| Formula | Theory | Remark | Result |
|---|---|---|---|
| amorphous Sn61Zn20Hf19 oxide | r2SCAN+rVV10 | a learned potential made the glass | phonon heat capacity C_v(500 K) in the harmonic approximation 0.422 J/(g K); phonon heat capacity C_v(600 K) in the harmonic approximation 0.436 J/(g K) |
| amorphous Si10As5Te50S35 | r2SCAN+rVV10 | a learned potential made the glass; the alloy has partly unmixed | phonon heat capacity C_v(100 K) in the harmonic approximation 0.202 J/(g K); phonon heat capacity C_v(150 K) in the harmonic approximation 0.237 J/(g K); phonon heat capacity C_v(200 K) in the harmonic approximation 0.258 J/(g K); phonon heat capacity C_v(250 K) in the harmonic approximation 0.271 J/(g K); phonon heat capacity C_v(300 K) in the harmonic approximation 0.280 J/(g K); phonon heat capacity C_v(400 K) in the harmonic approximation 0.290 J/(g K) |
| amorphous 51.1WO3-22Nb2O5-19.9Ta2O5-7.1PbO (mol%) | r2SCAN+rVV10 | a learned potential made the glass; the cells have voids | phonon heat capacity C_v(100 K) in the harmonic approximation 0.152 J/(g K); phonon heat capacity C_v(150 K) in the harmonic approximation 0.217 J/(g K); phonon heat capacity C_v(200 K) in the harmonic approximation 0.267 J/(g K); phonon heat capacity C_v(250 K) in the harmonic approximation 0.305 J/(g K); phonon heat capacity C_v(300 K) in the harmonic approximation 0.334 J/(g K); phonon heat capacity C_v(400 K) in the harmonic approximation 0.373 J/(g K) |
| amorphous Al0.5Si0.5O1.597N0.102 | r2SCAN+rVV10 | a learned potential made the glass | phonon heat capacity C_v(100 K) in the harmonic approximation 0.241 J/(g K); phonon heat capacity C_v(150 K) in the harmonic approximation 0.403 J/(g K); phonon heat capacity C_v(200 K) in the harmonic approximation 0.543 J/(g K); phonon heat capacity C_v(250 K) in the harmonic approximation 0.660 J/(g K); phonon heat capacity C_v(300 K) in the harmonic approximation 0.757 J/(g K); phonon heat capacity C_v(400 K) in the harmonic approximation 0.898 J/(g K) |
| amorphous Si94La6 oxynitride with 35% N | r2SCAN+rVV10 | a learned potential made the glass | phonon heat capacity C_v(100 K) in the harmonic approximation 0.209 J/(g K); phonon heat capacity C_v(150 K) in the harmonic approximation 0.345 J/(g K); phonon heat capacity C_v(200 K) in the harmonic approximation 0.464 J/(g K); phonon heat capacity C_v(250 K) in the harmonic approximation 0.566 J/(g K); phonon heat capacity C_v(300 K) in the harmonic approximation 0.652 J/(g K); phonon heat capacity C_v(400 K) in the harmonic approximation 0.782 J/(g K) |
| amorphous Fe56B35Ga9 | r²SCAN | a learned potential made the glass | phonon heat capacity C_v(100 K) in the harmonic approximation 0.228 J/(g K); phonon heat capacity C_v(150 K) in the harmonic approximation 0.333 J/(g K); phonon heat capacity C_v(200 K) in the harmonic approximation 0.404 J/(g K); phonon heat capacity C_v(250 K) in the harmonic approximation 0.454 J/(g K); phonon heat capacity C_v(300 K) in the harmonic approximation 0.488 J/(g K); phonon heat capacity C_v(400 K) in the harmonic approximation 0.530 J/(g K) |
| amorphous As38Se36Te26 | r2SCAN+rVV10 | a learned potential made the glass | phonon heat capacity C_v(100 K) in the harmonic approximation 0.204 J/(g K); phonon heat capacity C_v(150 K) in the harmonic approximation 0.237 J/(g K); phonon heat capacity C_v(200 K) in the harmonic approximation 0.253 J/(g K); phonon heat capacity C_v(250 K) in the harmonic approximation 0.261 J/(g K); phonon heat capacity C_v(300 K) in the harmonic approximation 0.265 J/(g K); phonon heat capacity C_v(400 K) in the harmonic approximation 0.270 J/(g K) |
| amorphous 93HfO2·7GeO2 | r2SCAN+rVV10 | a learned potential made the glass | phonon heat capacity C_v(500 K) in the harmonic approximation 0.328 J/(g K); phonon heat capacity C_v(600 K) in the harmonic approximation 0.339 J/(g K) |